Computed values

VIr (space group Cmcm) / r2SCAN / reflectance (450 nm): 62 % / reflectance (550 nm): 63 % / reflectance (633 nm): 62 % / reflectance (650 nm): 62 %
Sr₂Co₂O₅ (space group Pm) / r²SCAN+U / states at the Fermi level: 0.070 per eV per atom